[PBEsol] Ba2BN2F in R-3m: conventional cell volume (hexagonal axes) = 364.9 Å³, number of formula units Z = 3
[r²SCAN+SOC] trigonal C3Ta4V2 in P3m1: conventional cell volume (Z = 1) = 115.6 Å³
[PBE] orthorhombic BaSi2Sr in Pmmn: conventional cell volume = 236.7 Å³, number of formula units Z = 2
[rVV10] tetragonal ordered PbS0.5Se0.5 in P4mm: conventional cell volume (4 atoms) = 116.0 Å³
[AM05] cubic CMgNi3 in Pm-3m: conventional cell volume (5 atoms) = 53.60 Å³
[PBEsol] rock-salt HfN in Fm-3m: conventional cell volume = 90.94 Å³, number of formula units Z = 4
[HSE06] monoclinic Al4GeNiRu4 in Cm: conventional cell volume = 257.1 Å³, number of formula units Z = 2, volume per atom = 12.86 Å³
[r²SCAN+rVV10] monoclinic ErO6SeY in P21/m: conventional cell volume = 229.9 Å³, number of atoms in the cell = 18
[r2SCAN] Ta3NbO4(AsO4)4 in P4: conventional cell volume = 347.8 Å³, number of formula units Z = 1
[r²SCAN+rVV10] Sn3Te2I2 in C2/m: conventional cell volume (14 atoms) = 512.0 Å³
[HSE06] wurtz-kesterite Ag2S4SiZn: conventional cell volume (Z = 2) = 338.7 Å³
[PBE] LaNi2 in I4/mmm: conventional cell volume = 225.8 Å³, number of formula units Z = 4